First-principles data

manganese aluminate spinel (space group Fd-3m)
functional: vdW-DF-cx
cell volume V (Z = 8): 553.8 Å³
volume per atom: 9.890 Å³

fluorite-type PtSn2
functional: DFT (PBE)
cell volume (Z = 4): 286.8 Å³
volume per atom: 23.90 Å³

Na3Au (space group Fm-3m)
functional: DFT-LDA
volume of the conventional unit cell (Z = 4): 346.3 Å³
volume per atom: 21.64 Å³

Na4Mg4Bi3Sb (space group P4mm)
functional: r2SCAN+rVV10
volume of the conventional unit cell (12 atoms): 337.1 Å³
volume per atom: 28.09 Å³

PbHgSSe (space group Pmm2)
functional: DFT (PBE)
unit cell volume (Z = 1): 134.9 Å³

BaHf2O5 (space group I4/mcm)
functional: r2SCAN meta-GGA
cell volume: 432.3 Å³
number of atoms in the cell: 32

Li4Al2SbTe2I3 (space group P-4m2)
functional: r2SCAN+rVV10
unit-cell volume (Z = 1): 365.8 Å³

CsFe(SO4)2 (space group P-3)
functional: r2SCANh
conventional cell volume: 183.7 Å³
number of atoms in the cell: 12

UVC2 (space group Pnma)
functional: DFT (PBEsol)
volume of the conventional unit cell: 185.1 Å³
number of atoms in the cell: 16
volume per atom: 11.57 Å³

Ti3GeO8 (space group P2)
functional: HSE06 hybrid DFT
unit-cell volume: 118.2 Å³
number of formula units Z: 1

SrCa2N2 (space group C2/c)
functional: r2SCAN meta-GGA
volume of the unit cell: 388.0 Å³
number of formula units Z: 4

Cd3Hg2Zn2Te7 (space group R3m)
functional: Stillinger-Weber (force field)
unit-cell volume (hexagonal axes, Z = 3): 1350 Å³
volume per atom: 32.15 Å³